formula  space group  case  theory  result
LaIrGa  P63/mmc, hexagonal  -  r2SCAN  reflectance dip wavelength 660 nm; R at the reflectance dip 46 %
defect chalcopyrite HgAl2Se4  I-4  interstitial Al  HSE06  (3+/+) charge transition level above the VBM 2.16 eV; (3+/+) charge transition level below the CBM 0.25 eV